DFT results

Within r²SCAN, RbGe3NbO9 [P-6c2] (remark: signs depend on the cell's orientation) is found to have a piezo constant e22 of -0.03 C/m².

the orthorhombic scandium aluminate (100)/cubic gallium arsenide (110) interface was studied in r2SCAN+rVV10, where its work of separation equals 0.52 J/m2, its shortest distance across the interface equals 2.00 angstrom and its interfacial dipole energy equals -0.86 eV.

Within r2SCAN+rVV10, Na₃Pu₃SbSe₈ [#166] is found to have a volume of 27 Å³ per atom.

La₂NiN [#63] was studied in r²SCAN, where its volumetric mass density equals 7.11 g/cm^3, its formation energy with respect to competing phases equals 9 meV atom⁻¹, its cohesive energy equals 5.21 eV per atom and its DOS at EF equals 0.50 per eV per atom.